{"formula": "body-centered tetragonal indium", "xc": "GGA-PBEsol", "resistivity from phonons at 300 K (in the basal plane) [μΩ cm]": 7.558, "resistivity from phonons at 300 K (along c) [μΩ cm]": 8.080, "electron-phonon coupling constant λ": 0.926, "electrons' mean free path at 300 K [nm]": 9.433, "observed": "resistivity = 8.33 μΩ cm (in the basal plane, 298 K), resistivity = 8 μΩ cm (tetragonal, single crystal, along c, 298 K), electron–phonon coupling constant = 0.8"}